1. Sn₆Fe₆Ho in Immm: r2SCAN Fermi-level DOS projected onto Ho 5d orbitals (per eV per Ho atom) 0.58, Fermi-level DOS projected onto Fe 3d orbitals (per eV per Fe atom) 0.49, Fermi-level DOS projected onto Sn 5s orbitals (per eV per Sn atom) 0.034, Fermi-level DOS projected onto Sn 5p orbitals (per eV per Sn atom) 0.16
2. ordered In₀.₂₅Ga₀.₇₅ in I4/mmm, (100)-oriented surface, 10.2 Å film: optB88-vdW (remark: doubtful: it includes the strain energy of another functional's geometry) γ_surf 0.4 J m-2